formula & symmetry & system & experimental value & functional & remark & result \\
\hline
zinc-blende CoO & No. 216 & - & CoO (Fm-3m): Young's modulus 191 GPa (polycrystal, 298 K); CoO (rock salt, Fm-3m): shear modulus 69.5 GPa (single crystal, 295 K, Hill average from single-crystal constants, ultrasonic pulse) & r2SCAN & - & shear modulus μ 37 GPa; Young's modulus of elasticity 103 GPa \\
AmTi$_2$O$_6$ & No. 12 & - & - & r2SCAN & - & E_above_hull 1 meV/atom; cohesive energy of the solid 6.44 eV atom⁻¹; mass per unit volume 6.55 g cm⁻³; ΔE$_f$ with SOC -3.290 eV atom⁻¹ \\
Ge3C & Imm2 & - & - & PBEsol & - & density of states within about 0.4 eV of the Fermi energy 0.126 states/eV per atom; shear modulus (VRH average) 67.40 GPa; Young's modulus E in the Hill approximation 165.6 GPa; highest phonon frequency at q = 0 for the cell used in the calculation 645.4 cm^-1; alloy formation energy referenced to the P63/mmc phases of germanium and carbon 399.0 meV/atom; ν$_{VRH}$ 0.228 \\
zinc-blende ZnS & - & Cu$_\text{Zn}$ & - & r2SCAN with HSE06 band edges & further charges may be stable & zero-phonon line for electron capture in charge state 0 1.86 eV; reorganization energy for electron capture by the q = 0 defect 0.24 eV; mean phonon energy of the q → q − 1 electron-capture transition with q = 0 26 meV; lower-bound Huang-Rhys factor for capture of an electron by the defect with charge 0 9.4; classical barrier height E$_b$ for radiationless electron capture at defect charge 0 2.68 eV; vertical emission energy for radiative electron capture by the 0 state 1.62 eV \\
Mn$_3$Ir$_4$Ge & No. 166 & - & - & r2SCAN & - & maximum magnetic moment on an individual atom 3.70 μ_B; saturation magnetic polarisation J$_s$ 0.00 T; magnitude of the spin polarization at the Fermi level 0.00 %; energy advantage of parallel spin alignment over the best alternative arrangement -182 meV per magnetic atom \\
V5Cu & P4/mmm & - & - & r2SCAN+SOC & - & density of states within about 0.4 eV of the Fermi energy 1.234 states/eV per atom \\
NaGa$_2$VO$_6$ & No. 15 & - & - & r2SCAN & - & energy offset between the first and second valence bands 0.00 eV \\
ErNi2ScO5 & P2_1/c & - & - & r2SCAN+U & - & enthalpy of formation -2.7 eV atom⁻¹ \\
MnFeCo$_3$Ni$_3$ & No. 66 & +2% (001) biaxial strain, out-of-plane dimension fixed & - & HSE06 & - & net magnetic moment μ 1.9 Bohr magnetons per atom \\
K6CdTl6Pb6 & R-3 & - & - & r2SCAN & - & enthalpy of formation -0.2 eV atom⁻¹ \\
SrH$_2$CdO$_2$Cl$_2$ & No. 156 & - & - & MACE-MPA-0 (machine-learned potential) & - & cell volume per atom 18 A^3/atom \\
Ti$_2$AuAl & No. 123 & - & - & r2SCAN & - & EFG V$_{zz}$ (Ti) -0.86 ×10²¹ V/m²; modulus of the titanium nuclear quadrupole coupling e²Qq/h 5.12 MHz; highest zero-field quadrupole resonance frequency of the Ti nuclei 1.09 MHz; EFG V$_{zz}$ (Al) -2.48 ×10²¹ V/m²; η of the EFG at Al 0.00 \\
La4As3 & I-43d & - & - & r2SCAN+rVV10 & - & bulk modulus 68 GPa \\
RuIr$_6$Cu & No. 123 & Ir-193 Mossbauer data & - & r2SCAN & - & ⟨δ⟩ relative to Ir metal 0.29 mm/s \\
TiCuAl & No. 194 & - & - & EAM (force field) & doubtful: it relaxed to a cell whose proportions differ from the given one's by over 8% & shear modulus (VRH average) 18.46 GPa; Young's modulus E in the Hill approximation 49.96 GPa; single-crystal elastic constant C11 76.14 GPa; single-crystal elastic constant C12 47.23 GPa; single-crystal elastic constant C13 27.87 GPa; single-crystal elastic constant C33 166.6 GPa \\
BaAgSF & No. 129 & - & - & r2SCAN & - & root-mean-square displacement of Ag along one axis at 298 K 0.150 Å; root-mean-square displacement of Ba along one axis at 298 K 0.096 Å; root-mean-square displacement of S along one axis at 298 K 0.106 Å; root-mean-square displacement of F along one axis at 298 K 0.111 Å \\